Calculated properties

With PET-MAD-S 1.6 (machine-learned potential), we obtain for CdSc4Zr in No. 123 a volume of the unit cell (6 atoms) of 142.7 Å³.
With r²SCAN+rVV10, we obtain for GdBi31O16Se32 in No. 99 a cell volume of 1907 Å³ and a number of formula units Z of 1.
Calculations on VTaP2 in No. 44 with optB88-vdW yield a cell volume V of 118.5 Å³, a number of atoms in the cell of 8 and a volume per atom of 14.82 Å³.
Calculations on Ta3TiSi8 in C222 with LAK yield a conventional cell volume of 350.1 Å³, a number of atoms in the cell of 24 and a volume per atom of 14.59 Å³.
Calculations on CdHg2Zn3Se6 in No. 8 with r2SCAN yield a cell volume V of 622.0 Å³ and a number of atoms in the cell of 24.
Calculations on CaGe2 in I4/mmm with PBEsol yield a cell volume V (Z = 2) of 140.8 Å³.
With RPBE, we obtain for L21 Ni2MnIn a unit cell volume of 230.2 Å³ and a number of formula units Z of 4.
With r2SCAN, we obtain for Tb11Au4In9 in No. 65 a unit cell volume of 1211 Å³ and a number of formula units Z of 2.
Calculations on AgCuNiSn in No. 31 with PBE yield a unit cell volume of 124.0 Å³, a number of atoms in the cell of 8 and a volume per atom of 15.50 Å³.
With HSEsol, we obtain for Ru2MoNiAl4 in No. 99 a unit-cell volume of 104.4 Å³, a number of formula units Z of 1 and a volume per atom of 13.05 Å³.
Calculations on TiRuO3 in No. 161 with MACE-MPA-0 (machine-learned potential) yield a cell volume (hexagonal axes, Z = 6) of 313.2 Å³ and a volume per atom of 10.44 Å³.
With LDA, we obtain for YTlTe2 in No. 166 a cell volume (hexagonal axes, Z = 3) of 379.9 Å³.
With r²SCAN0, we obtain for magnesiochromite (MgCr2O4) a unit cell volume of 570.6 Å³ and a number of formula units Z of 8.
Calculations on MgLiAgTiSe4 in No. 82 with vdW-DF yield a unit-cell volume of 442.0 Å³ and a number of atoms in the cell of 16.
Calculations on Gd2Mg2O5 in No. 2 with r2SCAN yield a unit cell volume (Z = 8) of 933.1 Å³.
With r2SCAN, we obtain for kojonenite (Pd7SnTe2) a cell volume of 367.8 Å³, a number of formula units Z of 2 and a volume per atom of 18.39 Å³.
Calculations on NaMoTl2F6 in No. 225 with r2SCAN yield a volume of the conventional unit cell (Z = 4) of 636.4 Å³ and a volume per atom of 15.91 Å³.
With BEEF-vdW, we obtain for Ga5P3Se3 in No. 25 a volume of the unit cell (11 atoms) of 256.9 Å³.
With r2SCAN, we obtain for Li4VO4Cl in P21 a unit-cell volume (20 atoms) of 237.0 Å³.
Calculations on Sc4NbV3Si4 in No. 121 with BEEF-vdW (remark: doubtful: the cell isn't fully relaxed) yield a cell volume V (24 atoms) of 409.4 Å³.
With PBE, we obtain for Pb2ZrSnO6 in No. 107 a volume of the unit cell of 291.3 Å³ and a number of atoms in the cell of 20.
With rigid-ion Morse (force field), we obtain for ordered Zr0.5Ti0.5O2 in No. 12 a conventional cell volume of 308.1 Å³ and a number of atoms in the cell of 24.
With PBE, we obtain for HfWC2 in No. 227 a cell volume V of 726.3 Å³ and a number of atoms in the cell of 64.
With r2SCAN, we obtain for Cu6PaO8Cl in Fm-3m a unit-cell volume of 804.5 Å³, a number of atoms in the cell of 64 and a volume per atom of 12.57 Å³.
Calculations on Cd2HgSSe2 in No. 156 with LDA yield a unit cell volume (6 atoms) of 159.9 Å³.
Calculations on La7Ni16 in No. 121 with r2SCAN yield a unit cell volume (46 atoms) of 759.5 Å³.
Calculations on ScInGaN3 in No. 44 with PBE yield a volume of the unit cell of 138.0 Å³ and a number of formula units Z of 2.
With PBEsol, we obtain for In3AlP4 in Pmmm a volume of the unit cell of 158.9 Å³ and a number of formula units Z of 1.
With r2SCAN, we obtain for AgHg2TlSe2S2 in No. 8 a unit cell volume (Z = 2) of 440.7 Å³.
With LDA, we obtain for CuPt-ordered InGaSb2 in R3m a cell volume (hexagonal axes) of 369.2 Å³ and a number of formula units Z of 3.
Calculations on CaAu3Ge2 in No. 74 with r2SCAN yield a unit-cell volume of 490.6 Å³, a number of atoms in the cell of 24 and a volume per atom of 20.44 Å³.
With PBE, we obtain for Mg3FeAl9As5 in No. 189 a unit cell volume of 323.1 Å³ and a number of atoms in the cell of 18.